## SrNbNO2 (Ima2)
PET-MAD-S 1.6 (machine-learned potential) results
volume of the conventional unit cell (Z = 4): 269.5 Å³

## Ca4MnHgO6 (#12)
HSE06 results
volume of the conventional unit cell (Z = 2): 320.2 Å³
volume per atom: 13.34 Å³

## Na2Cu3O4 (#71)
MACE-MPA-0 (machine-learned potential) results
volume of the conventional unit cell (Z = 2): 207.2 Å³

## SnHfNb2S8 (#10)
r2SCAN+D3(BJ) results
volume of the conventional unit cell (12 atoms): 255.5 Å³

## Lu2MgTe4 (Fd-3m)
r2SCAN+rVV10 results
volume of the conventional unit cell: 1866 Å³
number of atoms in the cell: 56
volume per atom: 33.33 Å³

## monoclinic NbTe2
rev-vdW-DF2 results
volume of the conventional unit cell (18 atoms): 472.0 Å³

## KLaZr2O6 (#38)
PBEsol results
volume of the conventional unit cell (20 atoms): 280.7 Å³

## CsCaDyCl6 (P312)
r2SCAN+rVV10 results
volume of the conventional unit cell: 315.9 Å³
number of formula units Z: 1

## Bi8Mo4O23(O2) (#1)
r2SCAN+rVV10 results
volume of the conventional unit cell (Z = 1): 539.8 Å³

## chalcopyrite CdGeAs2
r²SCAN results
volume of the conventional unit cell (Z = 4): 404.2 Å³

## PtCoO2 delafossite
MACE-MPA-0 (machine-learned potential) results
volume of the conventional unit cell (hexagonal axes): 130.4 Å³
number of atoms in the cell: 12

## Pd6Se (R-3m)
PBEsol results
volume of the conventional unit cell (hexagonal axes, 21 atoms): 313.0 Å³